Computed values

crystal, space group, functional, result
tetragonal K4Os2OCl10, I4/mmm, r2SCAN+rVV10, m_n* parallel to the (001) plane 21 m_e; c-axis electron effective mass 4.1 m_e
rhombohedral Ba4ZrTi3O12 (barium zirconium titanium oxide), R-3m, r2SCAN, m_n* parallel to the (001) plane 0.94 m_e; c-axis electron effective mass 0.78 m_e
RbCuPdF5, Pnma, r2SCAN, effective mass of electrons along the crystallographic b axis 23 m_e; c-axis electron effective mass 24 m_e; electron effective mass along a 28 m_e
tetragonal NaLi2TlI4 (sodium lithium thallium iodide), I-42m, r2SCAN+rVV10, m_n* parallel to the (001) plane 1.2 m_e; c-axis electron effective mass 0.63 m_e
CsYTeSe, R3m, r2SCAN+rVV10, m_n* parallel to the (001) plane 0.43 m_e; c-axis electron effective mass 1.1 m_e
triclinic C15H11NO4, P-1, r2SCAN+rVV10, effective mass of electrons at an angle of 15° to the normal of the ab plane 2.4 m_e; electron m* at 14° relative to the a axis 3.2 m_e; electron effective mass at 15° from the b axis 13 m_e
monoclinic Na2Fe(CO3)(PO4), P21/m, r2SCAN+U, electron effective mass along a 32 m_e
Fr2EuBr4, I4/mmm, r2SCAN+rVV10, m_n* parallel to the (001) plane 0.35 m_e; c-axis electron effective mass 0.36 m_e
orthorhombic CaBi2O(BO3)2, Pnma, r2SCAN+rVV10, electron effective mass along a 0.30 m_e; c-axis electron effective mass 0.81 m_e; effective mass of electrons along the crystallographic b axis 1.7 m_e
trigonal CsCr(SO4)2, P-3, r2SCAN+U, m_n* parallel to the (001) plane 44 m_e
rhombohedral Mn2CrTi3(PO4)6, R3, r2SCAN+U, c-axis electron effective mass 16 m_e
monoclinic KTlO (potassium thallium oxide), C2/m, r2SCAN, electron m* at 13° relative to the a axis 0.35 m_e; effective mass of electrons at an angle of 13° to the normal of the ab plane 0.47 m_e; effective mass of electrons along the crystallographic b axis 0.51 m_e
triclinic Li2AgHgF8 (lithium silver mercury fluoride), P-1, r2SCAN, m_e* (2° from [1−10]) 5.4 m_e; effective mass of electrons at an angle of 13° to the normal of the ab plane 27 m_e
monoclinic Sr2SnBiAs (strontium tin bismuth arsenide), P21/m, r2SCAN+rVV10, effective mass of electrons along the crystallographic b axis 0.079 m_e; c-axis electron effective mass 0.20 m_e; m_e* (⊥ bc) 0.75 m_e
rhombohedral BaHf4(PO4)6, R-3, r2SCAN, m_n* parallel to the (001) plane 3.0 m_e; c-axis electron effective mass 5.8 m_e
minium (Pb3O4), -, r2SCAN, m_n* parallel to the (001) plane 0.40 m_e; c-axis electron effective mass 0.45 m_e